Computed values

AlGaAs2(100) (P-4m2) [zincblende (110)] with a BaSnO3(110) (Pm-3m) overlayer | r²SCAN+rVV10 | W_sep 1.94 J/m^2 | smallest cross-interface atomic separation 1.80 Å | interface dipole (ID) -0.97 eV
ZnGeAs2(110) (I-42d) with a CuGaSe2(110) (I-42d) overlayer | r²SCAN+rVV10 | W_sep 1.38 J/m^2 | min. cross-interface atomic distance 2.34 Å | interfacial dipole step Δ_dip 0.01 eV
BaWO4(001) (I4_1/a) with a PbTiO3(100) (P4mm) overlayer | r²SCAN+rVV10 | W_sep 1.16 J/m^2 | smallest cross-interface atomic separation 2.17 Å | interface dipole (ID) 0.57 eV
Fm-3m SnTe(100) on I4/mmm Cs2HgO2(110), fit 3 | r²SCAN+rVV10 | W_sep 0.452 J/m^2 | smallest cross-interface atomic separation 2.17 Å | interface dipole (ID) 2.45 eV
Pm-3m PrMg(111) on P63/mmc InSe(0001) | r²SCAN+rVV10 (remark: this method failed a lab check: work of separation) | W_sep 1.52 J/m^2
Pnna SnWO4(010) on P63/mmc LiNbO2(0001) | r²SCAN+rVV10 | W_sep 0.99 J/m^2 | smallest cross-interface atomic separation 1.94 Å | interface dipole (ID) 2.27 eV
CdSe(11-20) (P6_3mc) with a MoC(10-10) (P-6m2) overlayer | r²SCAN+rVV10 (remark: this method failed a lab check: work of separation) | W_sep 0.95 J/m^2
SrCaSi(100) (Pnma) with a GaN(110) (F-43m) overlayer | r²SCAN+rVV10 | W_sep 1.59 J/m^2 | smallest cross-interface atomic separation 2.22 Å | interface dipole (ID) 2.47 eV
P4/nmm ZrS(001) on Pm-3m HfRu(100) | r²SCAN+rVV10 | W_sep 2.41 J/m^2 | smallest cross-interface atomic separation 2.32 Å | ΔΦ (ZrS relative to HfRu) -0.53 eV
Y(0001) bonded to Ta2C(01−12) (anti-CdI2 structure) | r²SCAN+rVV10 | W_sep 3.25 J/m^2 | min(W_sep, 2γ_metal) 2.42 J/m^2 | Young's contact angle 0 degrees | interfacial spacing d 2.00 Å
CoAl(110) bonded to MgSiN2(100) (β-NaFeO2 structure) | r²SCAN+rVV10 (remark: this method failed its lab check) | W_sep 2.17 J/m^2 | min(W_sep, 2γ_metal) 2.17 J/m^2 | Young's contact angle 101 degrees
Pnma Ca2Si(100) on I41/amd HfSiO4(110) | r²SCAN+rVV10 | W_sep 0.800 J/m^2 | smallest cross-interface atomic separation 2.27 Å | interface dipole (ID) -1.36 eV
IrO2(100) (P4_2/mnm) with a Sn(101) (I4_1/amd) overlayer, coincidence cell 2 | r²SCAN+rVV10 | W_sep 2.58 J/m^2 | smallest cross-interface atomic separation 2.08 Å | ΔΦ (Sn relative to IrO2) -2.00 eV
Ta4AlC3(0001) (P6_3/mmc) with a WN(0001) (P-6m2) overlayer | r²SCAN+rVV10 | W_sep 6.11 J/m^2 | smallest cross-interface atomic separation 2.65 Å | ΔΦ (WN relative to Ta4AlC3) 0.529 eV
Lu2O3(100) (Ia-3) with a Ta2N(10-10) (P-31m) overlayer | r²SCAN+rVV10 (remark: this method failed a lab check: work of separation) | W_sep 1.88 J/m^2
Sb2Te2Se(0001) (R-3m) with a SrCuAs(0001) (P6_3/mmc) overlayer | r²SCAN+rVV10 | W_sep 0.85 J/m^2 | smallest cross-interface atomic separation 3.38 Å | interface dipole (ID) -1.85 eV